First-principles data

| crystal | symmetry | case | functional | remark | result |
|---|---|---|---|---|---|
| Sc4TiPd5 | P4/mmm, #123 | - | r2SCAN | metallic, and in good metals electrons carry most of the heat | K/G 3.68; longitudinal sound velocity v_L 4.88 km s⁻¹; S-wave velocity V_S 2.18 km s⁻¹; mean sound speed 2.46 km s⁻¹; Debye characteristic temperature 282 K; minimal lattice thermal conductivity (k_min) 0.76 W/(m·K) |
| ReRuOs(010) surface | Ama2, #40 | - | r2SCAN | - | work function φ 4.78 eV |
| Be2Cd2SeS3 | Pm | - | WC | - | formation enthalpy -0.77 eV per atom |
| CaZr2TeO8 | Cmmm, #65 | Li_Ca center, in the growth environment that most promotes this defect | r2SCAN with HSE06 band edges | - | defect formation energy ΔH_D,q (q = +1, E_F = E_V) 1.21 eV; defect formation energy ΔH_D,q (q = 0, E_F = E_V) 1.69 eV; defect formation energy ΔH_D,q (q = -1, E_F = E_V) 2.50 eV |
| EuPSe3 | P21/c | - | r2SCAN+rVV10 and HSE06 | - | static relative permittivity 9.3 |
| C3H8NNaO6S | P21/c, #14 | - | r2SCAN+rVV10 | - | average net Bader charge per Na atom 0.91 e; average net Bader charge per C atom 0.64 e; average net Bader charge per O atom -1.35 e; average net Bader charge per N atom -1.18 e; average net Bader charge per H atom 0.39 e; average net Bader charge per S atom 3.38 e |
| Sr(10-10) on CuGaO2(01-12) | - | - | r2SCAN+rVV10 | - | d_min (film–substrate) 2.34 Å; interface dipole (ID) -1.20 eV |
| Y3Ni4Si4 | Immm, #71 | - | r2SCAN | - | interband imaginary permittivity ε″ at 3 eV 6.8; interband imaginary permittivity ε″ at 5 eV 8.5 |